First-principles data

Ge0.5Te0.19Se0.31 glass / r2SCAN+rVV10 (remark: a learned potential made the glass) / phonon contribution to the entropy at 300 K: 5.08 k_B per atom / ZPE: 24.1 meV atom⁻¹
Ge0.18Te0.72Se0.1 glass / r2SCAN+rVV10 (remark: a learned potential made the glass) / phonon contribution to the entropy at 300 K: 5.82 k_B per atom / ZPE: 19.7 meV atom⁻¹
glassy Fe0.68Co0.19Y0.13 / r2SCAN (remark: a learned potential made the glass) / phonon contribution to the entropy at 300 K: 3.81 k_B per atom / ZPE: 33.8 meV atom⁻¹
amorphous Co65B19Nb16 / r2SCAN (remark: a learned potential made the glass) / phonon contribution to the entropy at 300 K: 3.10 k_B per atom / ZPE: 47.0 meV atom⁻¹
Ge0.12Sb0.26Se0.13S0.49 glass / r2SCAN+rVV10 (remark: a learned potential made the glass) / phonon contribution to the entropy at 300 K: 4.40 k_B per atom / ZPE: 33.6 meV atom⁻¹
an amorphous solid of 62.5% Si3N4, 37.5% AlN by moles / r2SCAN+rVV10 (remark: a learned potential made the glass) / phonon contribution to the entropy at 300 K: 1.20 k_B per atom / ZPE: 110 meV atom⁻¹
Si0.76Ba0.17B0.07O1.79 glass / r2SCAN+rVV10 (remark: a learned potential made the glass) / phonon contribution to the entropy at 300 K: 2.00 k_B per atom / ZPE: 98.0 meV atom⁻¹
Zr0.36Hf0.26Nb0.23Sr0.15O1.965 glass / r2SCAN+rVV10 (remark: a learned potential made the glass) / phonon contribution to the entropy at 300 K: 2.43 k_B per atom / ZPE: 67.2 meV atom⁻¹
Si0.75Al0.25O1.875 glass / r2SCAN+rVV10 (remark: a learned potential made the glass) / phonon contribution to the entropy at 300 K: 1.72 k_B per atom / ZPE: 102 meV atom⁻¹
Ga0.28As0.36Se0.36 glass / r2SCAN+rVV10 (remark: a learned potential made the glass) / phonon contribution to the entropy at 300 K: 4.52 k_B per atom / ZPE: 28.6 meV atom⁻¹
Ge–Te glass (20 at.% Ge and 80 at.% Te) / r2SCAN+rVV10 (remark: a learned potential made the glass) / phonon contribution to the entropy at 300 K: 5.88 k_B per atom / ZPE: 18.9 meV atom⁻¹
aluminum silicon oxynitride glass (Si/(Al+Si) = 0.38, N/(N+O) = 0.43) / r2SCAN+rVV10 (remark: a learned potential made the glass) / phonon contribution to the entropy at 300 K: 1.48 k_B per atom / ZPE: 98.9 meV atom⁻¹
Ge0.74Bi0.2Al0.06O1.87 glass / r2SCAN+rVV10 (remark: a learned potential made the glass) / phonon contribution to the entropy at 300 K: 2.50 k_B per atom / ZPE: 74.4 meV atom⁻¹
Al0.56Si0.34Y0.1O1.67 glass / r2SCAN+rVV10 (remark: a learned potential made the glass) / phonon contribution to the entropy at 300 K: 1.71 k_B per atom / ZPE: 93.4 meV atom⁻¹
amorphous Al45Y24Si19Hf12 oxide / r2SCAN+rVV10 (remark: a learned potential made the glass) / phonon contribution to the entropy at 300 K: 1.94 k_B per atom / ZPE: 83.7 meV atom⁻¹
Ta0.72W0.28O2.64 glass / r2SCAN+rVV10 (remark: a learned potential made the glass) / phonon contribution to the entropy at 300 K: 2.48 k_B per atom / ZPE: 72.9 meV atom⁻¹
Hf0.58Al0.42O1.79 glass / r2SCAN+rVV10 (remark: a learned potential made the glass) / phonon contribution to the entropy at 300 K: 2.10 k_B per atom / ZPE: 76.4 meV atom⁻¹
aluminum hafnium oxynitride glass (Hf/(Al+Hf) = 0.46, N/(N+O) = 0.44) / r2SCAN+rVV10 (remark: a learned potential made the glass) / phonon contribution to the entropy at 300 K: 2.01 k_B per atom / ZPE: 80.1 meV atom⁻¹
Ge0.34Si0.31Se0.35 glass / r2SCAN+rVV10 (remark: a learned potential made the glass) / phonon contribution to the entropy at 300 K: 3.88 k_B per atom / ZPE: 38.8 meV atom⁻¹
amorphous Zn52In29Si19 oxide / r2SCAN+rVV10 (remark: a learned potential made the glass) / phonon contribution to the entropy at 300 K: 2.55 k_B per atom / ZPE: 69.2 meV atom⁻¹
Ti0.5Ta0.26Zr0.24O2.13 glass / r2SCAN+rVV10 (remark: a learned potential made the glass) / phonon contribution to the entropy at 300 K: 2.18 k_B per atom / ZPE: 72.9 meV atom⁻¹
glassy Fe0.56Nb0.16Ta0.12Si0.16 / r2SCAN (remark: a learned potential made the glass) / phonon contribution to the entropy at 300 K: 3.56 k_B per atom / ZPE: 37.8 meV atom⁻¹
Si0.05P0.15Te0.5S0.3 glass / r2SCAN+rVV10 (remark: a learned potential made the glass; the alloy has partly unmixed) / phonon contribution to the entropy at 300 K: 4.80 k_B per atom / ZPE: 33.1 meV atom⁻¹
Ta0.54Pb0.25Zr0.21O2.02 glass / r2SCAN+rVV10 (remark: a learned potential made the glass) / phonon contribution to the entropy at 300 K: 2.75 k_B per atom / ZPE: 65.2 meV atom⁻¹
amorphous Co78B22 / r2SCAN (remark: a learned potential made the glass) / phonon contribution to the entropy at 300 K: 2.99 k_B per atom / ZPE: 49.5 meV atom⁻¹
silicon boron aluminum oxynitride glass (B/(Si+B+Al) = 0.31, Al/(Si+B+Al) = 0.12, N/(N+O) = 0.57) / r2SCAN+rVV10 (remark: a learned potential made the glass) / phonon contribution to the entropy at 300 K: 1.29 k_B per atom / ZPE: 116 meV atom⁻¹
Pb0.26Al0.17Bi0.12Te0.45O1.595 glass / r2SCAN+rVV10 (remark: a learned potential made the glass) / phonon contribution to the entropy at 300 K: 3.15 k_B per atom / ZPE: 60.0 meV atom⁻¹
hafnium aluminum lanthanum oxynitride glass (Al/(Hf+Al+La) = 0.18, La/(Hf+Al+La) = 0.08, N/(N+O) = 0.25) / r2SCAN+rVV10 (remark: a learned potential made the glass) / phonon contribution to the entropy at 300 K: 2.41 k_B per atom / ZPE: 70.0 meV atom⁻¹
In0.73Sn0.27O1.64 glass / r2SCAN+rVV10 (remark: a learned potential made the glass) / phonon contribution to the entropy at 300 K: 2.62 k_B per atom / ZPE: 62.4 meV atom⁻¹
In0.76Sn0.17Hf0.07O1.62 glass / r2SCAN+rVV10 (remark: a learned potential made the glass) / phonon contribution to the entropy at 300 K: 2.66 k_B per atom / ZPE: 61.8 meV atom⁻¹
silicon aluminum oxynitride glass (Al/(Si+Al) = 0.21, N/(N+O) = 0.21) / r2SCAN+rVV10 (remark: a learned potential made the glass) / phonon contribution to the entropy at 300 K: 1.53 k_B per atom / ZPE: 104 meV atom⁻¹
Ga0.68In0.25Zn0.07O1.47 glass / r2SCAN+rVV10 (remark: a learned potential made the glass) / phonon contribution to the entropy at 300 K: 2.45 k_B per atom / ZPE: 67.8 meV atom⁻¹